{"formula": "MgPt(BO3)2", "sg": "R-3, no. 148", "case": "for T = 300 K", "xc": "r2SCAN", "third-order anharmonic force in classically sampled thermal configurations as a percent of the harmonic force": 12, "percentage contribution of four-phonon processes to the scattering of heat-carrying phonons": 3, "100 × κC/(κP + κC)": 1}
{"formula": "K3Ce2ThSe6", "sg": "C2/m, no. 12", "xc": "r2SCAN+rVV10", "minimum Th–Se interatomic distance [Å]": 2.94, "minimum Ce–Se interatomic distance [Å]": 3.02, "minimum K–Se interatomic distance [Å]": 3.28}
{"formula": "C13H17N3O (aminopyrine)", "sg": "Cc, no. 9", "xc": "r2SCAN+rVV10", "per-atom electron population of the occupied N(2p) states": 3.4, "DOS-weighted average of E − E_VBM over occupied N 2p states [eV]": -3.64}
{"formula": "CsRbH2Br4", "sg": "I422, no. 97", "xc": "PBEsol", "electron band mass [mₑ]": 0.35}
{"formula": "Al3S4", "sg": "P-43m, no. 215", "xc": "MACE-MPA-0 (machine-learned potential)", "formation energy per atom [eV per atom]": -0.91}
{"formula": "BaSi2P2", "sg": "P42mc, no. 105", "case": "for T = 300 K", "xc": "r2SCAN", "median free path of the heat carriers [nm]": 99, "median phonon group velocity (heat-carrying modes) [km/s]": 3.0, "median relaxation time τ of the heat carriers [ps]": 33}
{"formula": "FeNiPt3", "sg": "C2/c", "xc": "r2SCAN", "μ_Fe [μ_B]": 3.41, "μ_Ni [μ_B]": 0.95}
{"formula": "Mn2IrTe6", "sg": "P-31m", "xc": "r2SCAN+rVV10", "M_tot (monolayer) [μB per formula unit]": 5.66, "overall nucleus-to-nucleus thickness of the 2D sheet [Å]": 3.10, "single-layer strain on separation from the parent crystal [%]": -4.8, "interlayer spacing in the crystal [Å]": 5.69, "minimum interlayer atom–atom distance [Å]": 3.63}